Be3Hg2Se3Te2 (Cm) by DFT (PBEsol) -> cell volume 459.5 Å³, number of atoms in the cell 20, volume per atom 22.98 Å³
C2H6Mg (P21/c) by rVV10 -> cell volume (Z = 4) 307.6 Å³, volume per atom 8.545 Å³
KCeAuS3 (Cmcm) by r2SCAN+rVV10 -> cell volume (Z = 4) 588.7 Å³
GaAl3PN2As (Pm) by PET-OMAD-S (machine-learned potential) -> cell volume 122.7 Å³, number of atoms in the cell 8
Ba4HfSnO8 (Cmmm) by PET-MAD-S 1.6 (machine-learned potential) -> cell volume 463.0 Å³, number of formula units Z 2
Au3Sn (Pmmn) by BEEF-vdW -> cell volume 163.2 Å³, number of atoms in the cell 8
Ca2Ac3Ni2N3 (Cmmm) by DFT (r2SCAN) -> cell volume (20 atoms) 420.2 Å³, volume per atom 21.01 Å³
CsScTe2 (P63/mmc) by DFT (PBE) -> cell volume (8 atoms) 291.8 Å³, volume per atom 36.48 Å³